According to MACE-MPA-0+D3(BJ) (machine-learned potential), Mg$_{2}$Zn$_{3}$S$_{3}$Se$_{2}$ (space group R3m) has a unit-cell volume (hexagonal axes) of 660.9 Å³, a number of formula units Z of 3 and a volume per atom of 22.03 Å³.

At the DFT-HSE06 level, Sc$_{2}$IrO$_{5}$ (space group Cm) shows a unit-cell volume of 368.3 Å³ and a number of atoms in the cell of 32.